Simulation summary

We ran r2SCAN on O2RbSb in C2/c and found that its vibrational entropy (50 K) is 21.2 J/(mol K), its vibrational entropy (100 K) is 50.0 J/(mol K), its vibrational entropy (200 K) is 93.6 J/(mol K), its vibrational entropy (298 K) is 125.6 J/(mol K), its vibrational entropy (600 K) is 188.8 J/(mol K) and its vibrational entropy (1000 K) is 238.4 J/(mol K).